Computed values

formula  space group  theory  result
ordered Sr<sub>0.5</sub>Ca<sub>0.5</sub>Zn  P4/mmm, tetragonal  r2SCAN meta-GGA  interband ε2 (0.5 eV) 71; interband ε2 (0.75 eV) 35; interband ε2 (1 eV) 14; interband ε2 (1.25 eV) 8.8; interband ε2 (1.5 eV) 7.0; interband ε2 (2 eV) 12
SrCuGa  P2<sub>1</sub>3, cubic  r2SCAN meta-GGA  interband ε2 (0.5 eV) 54; interband ε2 (0.75 eV) 40; interband ε2 (1 eV) 22; interband ε2 (1.25 eV) 27; interband ε2 (1.5 eV) 34; interband ε2 (2 eV) 19
Sc<sub>4</sub>TiRh<sub>5</sub>  P4/mmm, tetragonal  r2SCAN meta-GGA  interband ε2 (3 eV) 9.7; interband ε2 (5 eV) 12
Zr<sub>8</sub>Cu  I4/mmm, tetragonal  r2SCAN meta-GGA  interband ε2 (0.5 eV) 116; interband ε2 (0.75 eV) 74; interband ε2 (1 eV) 59; interband ε2 (1.25 eV) 37; interband ε2 (1.5 eV) 27; interband ε2 (2 eV) 18
SrCa2MgNi  P4/mmm  r2SCAN meta-GGA  interband ε2 (3 eV) 4.9; interband ε2 (5 eV) 2.7
Mg<sub>6</sub>Pd<sub>2</sub>Zn  P-3m1, trigonal  r2SCAN meta-GGA  interband ε2 (0.5 eV) 66; interband ε2 (0.75 eV) 43; interband ε2 (1 eV) 46; interband ε2 (1.25 eV) 21; interband ε2 (1.5 eV) 20; interband ε2 (2 eV) 18
Y<sub>5</sub>PTe<sub>5</sub>  C2/m, monoclinic  r2SCAN+rVV10  interband ε2 (0.5 eV) 1.9; interband ε2 (0.75 eV) 2.9; interband ε2 (1 eV) 4.5; interband ε2 (1.25 eV) 4.8; interband ε2 (1.5 eV) 2.6; interband ε2 (2 eV) 2.9
TiPt6Al  P4/mmm  r2SCAN meta-GGA  interband ε2 (3 eV) 22; interband ε2 (5 eV) 5.8